Simulation summary

Task: estimate the PBEsol+DMFT result for Zn2PdNi2Ca [#164].
Answer: Sommerfeld coefficient γ 6.276 mJ/(mol K²)